| Crystal | Symmetry | Case | Functional | Remark | Result | lab value |
|---|---|---|---|---|---|---|
| BiTa$_{7}$O$_{19}$ (0001) surface | P$\bar{6}$c2 | outermost layer a half-occupied layer of O, subsurface O | DFT (r2SCAN) | - | height of occupied surface states above the valence-band maximum (VBM) 0.38 eV; tensile surface stress τ averaged over in-plane directions 2.5 N/m | - |
| FeNi$_{2}$Ga | P4/mmm | - | PBEsol+SOC | - | magnetization M 0.76 μB/atom | FeNi2Ga (orthorhombic martensite): saturation moment per atom = 0.792 μB (5 K) |
| GaS$_{0.75}$Se$_{0.25}$ | P6$_{3}$/mmc | random solid solution | r²SCAN+rVV10 | - | energy of mixing 3.6 meV per atom; regular solution parameter Ω 0.039 eV per shared site; density 4.21 g/cc; V/V$_{Vegard}$ − 1 0.3 % | - |
| Cu$_{4}$I$_{3}$Br | Cm | - | DFT (r2SCAN) | - | magnetization M 0.00 μB/atom | - |
| trigonal Bi$_{2}$Ge$_{2}$Te$_{5}$ | - | - | r²SCAN+rVV10 | - | resistivity–mean free path product along the worst axis 506 ×10⁻¹⁶ Ω m² | - |
| Zr$_{2}$AuSb$_{3}$ | P$\bar{4}$m2 | - | DFT (r2SCAN) | - | E$_{form}$ -0.62 eV/atom | - |
| Mg$_{5}$SSe$_{4}$ | I4/mmm | +1.5% biaxial strain in the (001) plane, other dimensions held | DFT (LDA) | - | mean high-frequency relative permittivity 6.547; directionally averaged long-wavelength refractive index 2.559; extraordinary minus ordinary refractive index -0.015 | - |
| Ca$_{8}$P$_{5}$Cl | I$\bar{4}$ | - | r²SCAN shifted to the HSE06 gap | - | refractive index for 589 nm light polarised normal to the c axis 3.01; index of refraction for c-polarized light (589 nm) 3.08 | - |
| La$_{3}$IrZn$_{3}$ | C2/m | - | DFT (r2SCAN) | - | La 5d contribution to N(E$_{F}$) in states per eV per La atom 1.17; La 4f contribution to N(E$_{F}$) in states per eV per La atom 0.12; Ir 5d contribution to N(E$_{F}$) in states per eV per Ir atom 0.25; Zn 3d contribution to N(E$_{F}$) in states per eV per Zn atom 0.012 | - |
| rhombohedral AuSr8N4 | R-3m, rhombohedral | - | r²SCAN+rVV10 | - | bulk elastic modulus 35 GPa | - |
| Sc$_{5}$AsTe$_{4}$ | Immm | - | DFT (LDA) | doubtful: it includes the strain energy of another functional's geometry | E$_{form}$ -1.24 eV/atom | - |
| La2ScSbO7 | Imma | - | DFT (r2SCAN) | - | ⟨q$_{Bader}$⟩(La) 2.16 e; ⟨q$_{Bader}$⟩(Sc) 2.14 e; ⟨q$_{Bader}$⟩(Sb) 3.06 e; ⟨q$_{Bader}$⟩(O) -1.36 e | - |
| V$_{3}$As$_{2}$O$_{9}$ | P4bm | at 300 K | r²SCAN+U+rVV10 | - | median speed of heat-carrying phonons along the highest-κ direction 3.2 km/s; median lifetime of phonons carrying heat along the best-conducting direction 17 ps | - |
| MgCrV(PO4)2F2 | P-1 | at 300 K | r²SCAN+U | - | cubic anharmonic force as a percentage of the harmonic force at classical thermal displacements 13; 100 × τ$_{4ph}$⁻¹/τ$_{total}$⁻¹ for heat-carrying modes 18; coherences' conductivity κ$_{C}$ as a percentage of total lattice thermal conductivity 6 | - |
| silver trifluoride | Pnma | - | DFT (r2SCAN) | - | average volume per atom 15.5 Å^3/atom | - |
| Cu$_{2}$CdSiS$_{2}$Te$_{2}$ | Fmm2 | - | DFT (PBEsol) | - | bulk elastic modulus 66 GPa | - |
| NaVMo$_{2}$O$_{8}$ | C2/m | - | r²SCAN+U | - | average volume per atom 14.6 Å^3/atom | - |
| YMg$_{4}$Al$_{2}$ | Cmmm | - | DFT (r2SCAN) | - | elastic constant C$_{44}$ 36.9 GPa; elastic constant C$_{55}$ 46.8 GPa; elastic constant C$_{66}$ 37.7 GPa | - |
| Y$_{2}$Mg$_{15}$Zn$_{2}$ | R$\bar{3}$m | - | DFT (r2SCAN) | - | imaginary dielectric function ε$_{2}$ (interband only) at 0.5 eV 131; imaginary dielectric function ε$_{2}$ (interband only) at 0.75 eV 74; imaginary dielectric function ε$_{2}$ (interband only) at 1 eV 57; imaginary dielectric function ε$_{2}$ (interband only) at 1.25 eV 47; imaginary dielectric function ε$_{2}$ (interband only) at 1.5 eV 43; imaginary dielectric function ε$_{2}$ (interband only) at 2 eV 25 | - |
| Cs2CrCl4 | Cmce | - | r²SCAN+U+rVV10 shifted to the HSE06 gap | - | direct absorption edge (α = 1 μm⁻¹) 3.22 eV; theoretical onset energy in excess of the band gap E$_{g}$ 0.08 eV; direct absorption edge (α = 10 μm⁻¹) 3.22 eV; optical absorption coefficient for vertical transitions at a wavelength of 589 nm 0.00 per μm; ideal solar conversion efficiency of a 0.5 micron thick PV cell without phonon-assisted absorption 2.6 % | - |
| PtN$_{2}$S$_{2}$ | C2/m | C dopant on a N site (CN) | r²SCAN+rVV10 with HSE06 band edges | - | charge-state transition level (+1/0) referenced to the VBM 1.49 eV; charge-state transition level (+1/0) under the CBM 1.18 eV; charge-state transition level (0/-1) referenced to the VBM 1.95 eV; charge-state transition level (0/-1) under the CBM 0.72 eV | - |
| Al3B2As5 | Imm2 | +3% biaxial strain in the (100) plane, other dimensions held | DFT (r2SCAN) | - | minimum optical phonon frequency ω$_{min}$ at the Γ point (imaginary modes negative) 85.42 cm^-1 | - |
| orthorhombic potassium calcium fluoride | Pnma | F-site vacancy (VF), site 4c at 0.47 0.25 0.58 | r²SCAN with HSE06 band edges | - | zero-phonon energy for hole capture at a centre of charge 0 6.85 eV; average phonon energy for hole capture in charge state 0 37 meV; free-to-bound emission peak (radiative hole capture, initial q = 0) 5.17 eV | - |
| Mg$_{2}$Si$_{5}$N$_{8}$ | Cc | - | DFT (r2SCAN) | - | Fröhlich α (electrons) 1.38; conduction-band polaron binding energy 111 meV; polaronic electron mass 0.56 mₑ | - |
| Al$_{2}$Ti$_{7}$O$_{15}$ | C2/m | - | r²SCAN+U | - | energy above hull (E$_{hull}$) 13 meV per atom; density 4.14 g/cc | - |
| Y$_{4}$MgRuCu$_{2}$ | R$\bar{3}$m | - | DFT (r2SCAN) | - | Y 4d contribution to N(E$_{F}$) in states per eV per Y atom 0.87; Ru 4d contribution to N(E$_{F}$) in states per eV per Ru atom 0.41; Cu 3d contribution to N(E$_{F}$) in states per eV per Cu atom 0.12 | - |
| Cs$_{3}$IO$_{5}$ | Cmcm | Cl dopant on an O site (ClO), site 8g at 0.19 0.75 0.25 | r²SCAN with HSE06 band edges | - | luminescence band width at 300 K for capture of a hole by the defect with charge -1 0.59 eV | - |
| Cs$_{2}$Ba$_{2}$PuO$_{6}$ | C2/m | - | r²SCAN+U | - | energy above hull (E$_{hull}$) 42 meV per atom; density 5.68 g/cc | - |
| Mg$_{3}$BiSb (01$\bar{1}$1) surface | P3m1 | outermost layer Sb, subsurface Mg, from the bulk band edges | hybrid DFT (HSE06) | - | CBM depth below vacuum 4.64 eV | - |
| Ba$_{3}$Fe$_{3}$N$_{5}$ | P$\bar{1}$ | - | DFT (r2SCAN) | - | 5p orbital population per Ba atom (occupied states) 5.9; band center ε_5p − E$_{F}$ of occupied Ba states -13.18 eV; 3d orbital population per Fe atom (occupied states) 6.2; band center ε_3d − E$_{F}$ of occupied Fe states -3.27 eV; 2p orbital population per N atom (occupied states) 4.4; band center ε_2p − E$_{F}$ of occupied N states -3.41 eV | - |
| CaNi$_{4}$Sn$_{12}$ | Im$\bar{3}$ | - | DFT (r2SCAN) | metallic, and in good metals electrons carry most of the heat | bulk modulus divided by modulus of rigidity 3.53; longitudinal sound velocity 3.80 km/s; S-wave velocity V$_{S}$ 1.72 km/s; average acoustic velocity 1.94 km/s; Debye temperature 204 K; minimal lattice thermal conductivity (k$_{min}$) 0.50 W/m·K | - |
| a-Zn-In-Zr-Ga-O (cation ratio Zn:In:Zr:Ga = 34:30:25:11) | - | - | r²SCAN+rVV10 | a learned potential made the glass | constant-volume specific heat (harmonic approximation, 100 K) 0.194 J/(g K); constant-volume specific heat (harmonic approximation, 150 K) 0.284 J/(g K); constant-volume specific heat (harmonic approximation, 200 K) 0.352 J/(g K); constant-volume specific heat (harmonic approximation, 250 K) 0.401 J/(g K); constant-volume specific heat (harmonic approximation, 300 K) 0.436 J/(g K); constant-volume specific heat (harmonic approximation, 400 K) 0.479 J/(g K) | - |